Simulation summary

Within r²SCAN+rVV10, Ge2AsS2 (#12) (remark: elastically unstable) is found to have an elastic constant (C46) of 6.0 GPa.

Within DFT (r2SCAN), Ni5CaGe3 (#127) is found to have an elastic constant (C13) of 98.6 GPa, an elastic constant (C33) of 196 GPa, an elastic constant (C44) of 86.9 GPa and an elastic constant (C66) of 39.4 GPa.

Within DFT (r2SCAN), CoMnB2 (#11) is found to have an elastic constant (C46) of -2.9 GPa.

Within DFT (r2SCAN), Pd3Cu2Ag2 (C2/m) is found to have an elastic constant (C11) of 232 GPa, an elastic constant (C12) of 117 GPa, an elastic constant (C13) of 107 GPa, an elastic constant (C22) of 191 GPa, an elastic constant (C23) of 141 GPa and an elastic constant (C33) of 197 GPa.

Within DFT (r2SCAN), Lu2CaO4 (#63) is found to have an elastic constant (C44) of 91.1 GPa, an elastic constant (C55) of 29.1 GPa and an elastic constant (C66) of 76.1 GPa.

Within DFT (r2SCAN), Pd2Ca3Sr4 (#12) is found to have an elastic constant (C44) of 7.1 GPa, an elastic constant (C55) of 9.6 GPa, an elastic constant (C66) of 16.4 GPa, an elastic constant (C15) of 0.3 GPa, an elastic constant (C25) of 0.9 GPa and an elastic constant (C35) of 1.3 GPa.

MgCuAs (Pnma) was studied in DFT (r2SCAN), where its elastic constant (C11) equals 165 GPa, its elastic constant (C12) equals 34.7 GPa, its elastic constant (C13) equals 54.9 GPa, its elastic constant (C22) equals 159 GPa, its elastic constant (C23) equals 62.7 GPa and its elastic constant (C33) equals 154 GPa.

Within DFT (r2SCAN), In3Rh2Ti2Zr (#38) is found to have an elastic constant (C44) of 60.9 GPa, an elastic constant (C55) of 62.2 GPa and an elastic constant (C66) of 63.5 GPa.

Within DFT (r2SCAN), Ni2MnMoP4 (#25) is found to have an elastic constant (C11) of 263 GPa, an elastic constant (C12) of 112 GPa, an elastic constant (C13) of 100 GPa, an elastic constant (C22) of 298 GPa, an elastic constant (C23) of 111 GPa and an elastic constant (C33) of 271 GPa.

Within DFT (r2SCAN), ZnCaF4 (#36) is found to have an elastic constant (C11) of 165 GPa, an elastic constant (C12) of 51.8 GPa, an elastic constant (C13) of 64.2 GPa, an elastic constant (C22) of 92.4 GPa, an elastic constant (C23) of 52.2 GPa and an elastic constant (C33) of 104 GPa.

Within DFT (r2SCAN), NiMgYbH4 (#198) is found to have an elastic constant (C11) of 90.1 GPa, an elastic constant (C12) of 36.1 GPa and an elastic constant (C44) of 39.8 GPa.

Sr3AlP3 (Pnma) was studied in r²SCAN+rVV10, where its elastic constant (C11) equals 70.1 GPa, its elastic constant (C12) equals 33.6 GPa, its elastic constant (C13) equals 28.6 GPa, its elastic constant (C22) equals 105 GPa, its elastic constant (C23) equals 26.7 GPa and its elastic constant (C33) equals 82.1 GPa.

Within DFT (r2SCAN), SnNi2Hf2 (#127) is found to have an elastic constant (C11) of 245 GPa, an elastic constant (C12) of 107 GPa, an elastic constant (C13) of 118 GPa, an elastic constant (C33) of 214 GPa, an elastic constant (C44) of 90.4 GPa and an elastic constant (C66) of 78.5 GPa.

AlCuNi3Y (#10) was studied in DFT (r2SCAN), where its elastic constant (C44) equals 70.8 GPa, its elastic constant (C55) equals 66.6 GPa, its elastic constant (C66) equals 67.0 GPa, its elastic constant (C15) equals -9.8 GPa, its elastic constant (C25) equals 6.5 GPa and its elastic constant (C35) equals 4.7 GPa.

Within DFT (r2SCAN), AuCaSi (#44) is found to have an elastic constant (C11) of 182 GPa, an elastic constant (C12) of 42.9 GPa, an elastic constant (C13) of 56.1 GPa, an elastic constant (C22) of 119 GPa, an elastic constant (C23) of 55.7 GPa and an elastic constant (C33) of 158 GPa.

Within r²SCAN+U, Ti3Mn2O8 (#12) is found to have an elastic constant (C46) of -24.3 GPa.